Computed values

According to r2SCAN+U, Sr4Fe4O11 [Pnnm] has a mean Sr Bader volume of 15.7 Å^3, a mean Fe Bader volume of 7.9 Å^3 and a mean O Bader volume of 12.6 Å^3.